HSE06 predicts that C11H15N3O2 (space group C2/c) has a calculated least direct gap of 3.25 eV and a calculated band gap with spin-orbit coupling of 3.25 eV.

r2SCAN+rVV10 predicts that monoclinic LiBaB3S6 (space group #9) has a bulk modulus of 26 GPa.

MACE-MPA-0 (machine-learned potential) predicts that orthorhombic Zr2Rh4FeNi (space group #65) has a volume of 15.3 Å³/atom.

r2SCAN predicts that rhombohedral Hf (space group #166) has an energy of formation of 0.04 eV/atom.